Calculations on monoclinic Rh3Nb2MgSb3 (Cc) with r²SCAN yield a Nb 4d orbital occupancy per atom of 4.1, a DOS-weighted average of E − E_VBM over occupied Nb 4d states of -2.32 eV, a Rh 4d orbital occupancy per atom of 8.4, a DOS-weighted average of E − E_VBM over occupied Rh 4d states of -2.95 eV, a Sb 5s orbital occupancy per atom of 1.5 and a DOS-weighted average of E − E_VBM over occupied Sb 5s states of -9.98 eV.
Calculations on trigonal MoTiN (P31m) with DFT-LDA (remark: doubtful: it includes the strain energy of another functional's geometry) yield a ΔHf of -1.23 eV atom⁻¹.
With r²SCAN, we obtain for rhombohedral Ga2Co15Ce2 (R-3m) an average volume of cerium atoms by Bader partitioning of 18.1 Å3, an average volume of cobalt atoms by Bader partitioning of 12.4 Å3 and an average volume of gallium atoms by Bader partitioning of 12.8 Å3.
Calculations on orthorhombic PtGdGe (Pnma) with r²SCAN yield a C11 of 177 GPa, a C12 of 69.7 GPa, a C13 of 80.0 GPa, a C22 of 223 GPa, a C23 of 120 GPa and a C33 of 207 GPa.
Calculations on Cs vacancy in CsTmZnSe3 (Cmcm) with HSE (remark: further charges may be stable; 4f levels left out) yield an acceptor ionization energy (0/−) of 0.07 eV and an E_CBM - E(0/−) of 2.99 eV.
Calculations on MgGa2SnN4 (Pc) (temperature: 300, grain: 20) with HSE yield a highest principal lattice thermal conductivity at 300 K from the Peierls–Boltzmann equation with the HSE06 hybrid functional of 65.35 W m-1 K-1, a HSE06-BTE average κ_lat at 300 K with no isotope scattering of 68.13 W m-1 K-1, a Γ_4ph/Γ_total of heat-carrying modes (300 K, BTE, HSE06) of 2.4 %, a MFP below which phonons contribute 50% of κ_lat at 300 K (HSE06, BTE) of 457.8 nm, a HSE06 lattice thermal conductivity in the a direction at 300 K from the phonon BTE of 64.25 W m-1 K-1 and a κ_lat along the b axis at 300 K from the phonon Boltzmann equation in HSE06 of 58.29 W m-1 K-1.
With r²SCAN, we obtain for burnt lime (CaO) a mass-specific heat capacity at 300 K of 0.762 J/(g K).
With r²SCAN, we obtain for trigonal Be2CaAs2 (P-3m1) a ΔHf of -0.76 eV atom⁻¹.
With r2SCAN+rVV10, we obtain for triclinic C16H20Br6N6O2Re (P-1) a N–H nearest-neighbor distance of 1.04 Å, a C–H nearest-neighbor distance of 1.08 Å, a distance between nearest nitrogen atoms of 1.31 Å, a C–N nearest-neighbor distance of 1.36 Å, a C–O nearest-neighbor distance of 1.38 Å and a H–Br nearest-neighbor distance of 2.23 Å.
With r2SCAN+rVV10 shifted to the HSE06 gap, we obtain for trigonal ThInNaCl6 (P-31c) a direct-transition absorption onset at α = 1 × 10⁴ cm⁻¹ of 4.66 eV, a calculated optical absorption onset relative to Eg of 0.35 eV, a direct-transition absorption onset at α = 10 × 10⁴ cm⁻¹ of 4.91 eV, a direct optical absorption coefficient α at λ = 589 nm of 0.00 per μm and a photovoltaic efficiency limit of a 0.5 μm film from direct optical transitions of 0.0 %.
With r2SCAN+U, we obtain for rhombohedral NpIn2CsBr6 (R3) a convex hull distance ΔE_hull of 50 meV per atom and a mass density of 4.21 g/cc.
With r2SCAN+rVV10, we obtain for monoclinic DyNd2Na3Te6 (C2/m) (remark: 4f levels left out) a convex hull distance ΔE_hull of 2 meV per atom, a mass density of 5.53 g/cc and a ΔEf with SOC of -1.560 eV atom⁻¹.
With r²SCAN, we obtain for La6Mg2N (Fm-3m) an atomic volume of 31.6 Å³/atom.
With r2SCAN+rVV10, we obtain for the (101) surface plane of tetragonal SnIn2Se (I-42d) (outermost layer half a plane of In, subsurface Se, In and Sn) a direction-averaged surface stress (tensile positive) of 0.9 N/m.
With HSE, we obtain for the (2-1-15) surface of InSiS3 (P-31m) (ending in S (out of In2S6) over 3 S (out of In2S6), Si, In2S3 (out of In2S6), Si, Si, In2S5 (out of In2S6) and Si, from the bulk band edges) a VBM depth below vacuum of 7.30 eV.
Calculations on tetragonal CeC2O6 (I-42d) with HSE yield a calculated minimum direct energy gap of 2.58 eV, a calculated band gap including spin-orbit coupling of 2.41 eV and a calculated direct band gap with SOC of 2.45 eV.
Calculations on orthorhombic Lu2CsF7 (Cmmm) with r²SCAN yield a ΔHf of -4.14 eV atom⁻¹.
Calculations on MnNi3Cu4 (C2/m) with r²SCAN yield an atomic volume of 11.3 Å³/atom.
Calculations on Pd(001) on ZrO2(111) (baddeleyite structure) with r2SCAN+rVV10 (remark: this method failed a lab check: a work of adhesion's change between two substrates) yield a work of separation of 1.32 J/m2, a Wad (capped at 2γ_metal) of 1.32 J/m2 and a contact angle of 112 degrees.
Calculations on trigonal Mg2BaRb3F9 (P-3m1) with HSE yield a calculated minimum direct energy gap of 8.25 eV and a calculated band gap including spin-orbit coupling of 8.23 eV.
With HSE, we obtain for the (001) surface plane of tetragonal MnPr2BaS5 (I4/mcm) (outermost layer half a plane of S, subsurface BaMn, from the bulk band edges) (remark: 4f levels left out) a VBM depth below vacuum of 6.65 eV.
With r²SCAN, we obtain for the (001) surface plane of orthorhombic CoSc3C4 (Immm) (slab: large) an E_ads(H) from r2SCAN of -0.54 eV.
Calculations on orthorhombic GaTa (Cmcm) with r2SCAN+rVV10 yield an elongation of the equilibrium crystal shape of 1, a particle flatness (Wulff model) of 1.05, a largest {hkl} Wulff area fraction of 56 %, an area-averaged γ of the equilibrium crystal shape (ECS) of 2.091 J/m2, a 5 nm particle formation energy of -0.012 eV atom⁻¹ and a Wadell sphericity of the Wulff polyhedron of 0.91.
Calculations on cubic Fe3Ge (Fm-3m) (-1% biaxial strain parallel to (110)) with MACE-MPA-0 (machine-learned potential) yield an E_strain of 2.668 meV per atom and a ⟨σ∥⟩ (tension positive) of -3.653 GPa.